{"formula": "orthorhombic strontium carbonate (SrCO3)", "sg": "Ama2", "case": "(110)-oriented surface, film 10.7 angstroms in thickness", "xc": "DFT (PBEsol)", "theoretical bandgap energy [eV]": 4.41}
{"formula": "monoclinic TaNbI6Br2", "sg": "C2", "case": "under uniaxial strain of -1.5% in the [010] direction", "xc": "SG4", "remark": "doubtful: the gap is so narrow that the bands may be crossed or inverted", "theoretical bandgap energy [eV]": 0.13}
{"formula": "trigonal BaMgAg2V2O8", "sg": "P-3", "case": "under uniaxial strain of +0.75% in the [1-100] direction", "xc": "HSE06 hybrid DFT", "theoretical bandgap energy [eV]": 4.35}
{"formula": "monoclinic Sr2AuO3", "sg": "C2/m", "xc": "an optimally tuned hybrid with spin-orbit coupling", "theoretical bandgap energy [eV]": 2.19}
{"formula": "SnSi7", "sg": "Pmm2", "case": "at 1 GPa", "xc": "r2SCAN meta-GGA", "theoretical bandgap energy [eV]": 0.44}
{"formula": "TaRh2Cu", "sg": "P4/mmm", "xc": "r2SCAN meta-GGA", "theoretical bandgap energy [eV]": 0.00}
{"formula": "orthorhombic Y2TaReB8", "sg": "Pmc21", "xc": "r2SCAN meta-GGA", "theoretical bandgap energy [eV]": 0.10}
{"formula": "Fe5Ga2Pb", "sg": "I4/mmm", "xc": "DFT (PBEsol)", "theoretical bandgap energy [eV]": 0.00}
{"formula": "monoclinic PbAcCuS3", "sg": "P21/m", "xc": "HSE06 hybrid DFT", "theoretical bandgap energy [eV]": 2.32}
{"formula": "tetragonal LaCuTe2", "sg": "P-421m", "xc": "HSE06 hybrid DFT", "theoretical bandgap energy [eV]": 1.76}
{"formula": "orthorhombic U2ZrS5", "sg": "Pnma", "xc": "HSE06 hybrid DFT", "theoretical bandgap energy [eV]": 0.10}
{"formula": "cubic Li4(BH4)(NH2)3", "sg": "I213", "xc": "HSE06 hybrid DFT", "theoretical bandgap energy [eV]": 5.21}
{"formula": "monoclinic AgMnBr6", "sg": "C2/m", "xc": "HSE06 hybrid DFT", "theoretical bandgap energy [eV]": 0.06}
{"formula": "beta-lead orthovanadate", "xc": "HSE06 hybrid DFT", "theoretical bandgap energy [eV]": 4.14}
{"formula": "cubic Cd6PdO8", "sg": "Fm-3m", "xc": "HSE06 hybrid DFT", "theoretical bandgap energy [eV]": 1.56}
{"formula": "Y2Co2Ga", "sg": "Immm", "xc": "r2SCAN meta-GGA", "theoretical bandgap energy [eV]": 0.00}